Simulation summary

Compound, Space group, Functional, Result
Ca3Sc2O6, "I4/mmm, No. 139", hybrid DFT (HSE06), volume of the unit cell (Z = 2) 301.6 Å³
Hf3Ir4Si4, Immm, DFT-LDA, cell volume V 332.0 Å³; number of formula units Z 2; volume per atom 15.09 Å³
TiV2NbO8, Pm, DFT (PBE), volume of the conventional unit cell (Z = 1) 207.8 Å³; volume per atom 17.32 Å³
Zr3Au2Al, "Fd-3m, No. 227", DFT (r2SCAN), unit cell volume (Z = 16) 1889 Å³
RhPt3, "Pm-3m, No. 221", AM05, unit cell volume (4 atoms) 58.22 Å³
Na3Dy2(BO3)3, "Amm2, No. 38", DFT (r2SCAN), cell volume 373.7 Å³; number of atoms in the cell 34; volume per atom 10.99 Å³
SrCaS2O8, "R-3, No. 148", PBEsol+D3(BJ), unit cell volume (hexagonal axes) 443.8 Å³; number of atoms in the cell 36; volume per atom 12.33 Å³
MgCd2Te3, P-3m1, DFT (r2SCAN), volume of the conventional unit cell 165.7 Å³; number of formula units Z 1
MnP-type palladium monosilicide, -, hybrid DFT (HSE06), cell volume (Z = 4) 116.9 Å³
CaPdF5, "C2/c, No. 15", vdW-DF2, unit cell volume (28 atoms) 458.9 Å³
YPd3S4, "Pm-3n, No. 223", DFT (r2SCAN), conventional cell volume (Z = 2) 297.0 Å³
manganese molybdate, "I41md, No. 109", r²SCAN+U, unit cell volume (24 atoms) 259.2 Å³
BaAu2Te2, "P-3m1, No. 164", DFT-LDA, unit-cell volume 144.4 Å³; number of formula units Z 1
ordered Zr0.75Ti0.25Mn2, "P1, No. 1", DFT (r2SCAN), volume of the unit cell (12 atoms) 192.6 Å³
Cd3SeS2, Fdd2, r²SCAN+rVV10, cell volume V 2506 Å³; number of formula units Z 16
Ti4O, "Pm-3m, No. 221", DFT-LDA, unit cell volume (5 atoms) 67.45 Å³